Simulation summary

formula	space group	case	functional	remark	result
TiAl3 (112) [I4/mmm]/LiNbO3 (11-20) [R3c] stack	-	-	r²SCAN+rVV10	this method failed a lab check: work of separation	work of separation (WoS) 1.68 J/m^2
YPd5Sn2	Immm	-	r2SCAN	-	calculated band gap in the presence of spin-orbit coupling 0.00 eV
NiSi	Pmmn	+3% shear strain between [010] and [100]	PBEsol	-	frequency of the lowest Γ-point optical mode (negative values denote imaginary frequencies) 175.3 cm^-1
RuAsTe	P21/c	at 300 kelvin	r2SCAN	-	phonon frequency below which 50% of the heat is carried for a grain size of 100 nm 93 cm^-1; phonon frequency below which 90% of the heat is carried for a grain size of 100 nm 179 cm^-1
RbK2CdCl5	Immm	-	r²SCAN+rVV10	-	number of 4p electrons per rubidium atom in filled states 6.0; DOS-weighted average of E − E_VBM over occupied Rb 4p states -9.07 eV; number of 3p electrons per potassium atom in filled states 6.0; DOS-weighted average of E − E_VBM over occupied K 3p states -11.50 eV; number of 4d electrons per cadmium atom in filled states 10; DOS-weighted average of E − E_VBM over occupied Cd 4d states -6.54 eV
LaMgNi	P-62m	-	r2SCAN	-	modulus of elasticity in shear 20.5 GPa; Young's modulus E 55.0 GPa; Poisson's ratio 0.34; density 5.53 g/cm3; bulk modulus 57.2 GPa; A^U 0.64
Ac3V2N6	I4/mmm	-	r2SCAN	-	ρ × λ (worst axis) 497 ×10⁻¹⁶ Ω m²
Si7C	P-43m	electrons	r²SCAN with spin–orbit coupling	The undoped crystal's own electrons and holes change the coefficient by 10 μV/K or more up to 10¹⁹ per cm³ at 300 K, up to 10²⁰ at 600 K and up to 10²⁰ at 900 K, and the second set's often at heavier doping and lower temperature too. Those values, of which some even have their sign reversed, hang on the overlap, and on giving electrons and holes the same relaxation time. r2SCAN can close a real gap. HSE06 gives these bands a gap of 0.20 eV	thermoelectric power (TEP) at 600 K with doping of 1e+18 per cubic centimetre 49 μV K⁻¹; thermoelectric power (TEP) at 600 K with doping of 1e+19 per cubic centimetre 42 μV K⁻¹; thermoelectric power (TEP) at 600 K with doping of 1e+20 per cubic centimetre -32 μV K⁻¹; thermoelectric power (TEP) at 600 K with doping of 1e+21 per cubic centimetre -53 μV K⁻¹
BaS4O13	C2/c	negative charge carriers (e⁻)	r²SCAN with spin–orbit coupling	-	maximum power factor divided by relaxation time at 300 K 3.6 ×10¹⁰ W/(m K² s); maximum power factor divided by relaxation time at 600 K 8.3 ×10¹⁰ W/(m K² s); maximum power factor divided by relaxation time at 900 K 11 ×10¹⁰ W/(m K² s)
chalcopyrite BeGeAs2	-	-	r²SCAN with spin–orbit coupling	The undoped crystal's own electrons and holes change the coefficient by 10 μV/K or more up to 10¹⁸ per cm³ at 900 K, and the second set's often at heavier doping and lower temperature too. Those values hang on the gap, and on giving electrons and holes the same relaxation time. r2SCAN usually makes a gap too narrow. HSE06 gives these bands a gap of 1.19 eV	thermoelectric power of the undoped crystal at 600 K with density-of-states scattering 19 μV K⁻¹; thermoelectric power of the undoped crystal at 900 K with density-of-states scattering 19 μV K⁻¹
BeTe (beryllium telluride)	R-3m	-	r²SCAN+rVV10	-	single-axis rms displacement u_rms (Be, 0 K) 0.074 Å; single-axis rms displacement u_rms (Te, 0 K) 0.040 Å
PtBi3Te	P21/m	-	r²SCAN+rVV10	-	free-carrier plasma energy without interband screening 3.07 eV; lowest bare plasma energy over all polarisations 2.08 eV; energy of the lowest plasmon mode 15.64 eV; plasmonic FOM (−Re ε/Im ε) at 633 nm 0.11; solar energy absorption of an opaque layer 38 %; light transmittance τ_v of a 10 nm layer 16 %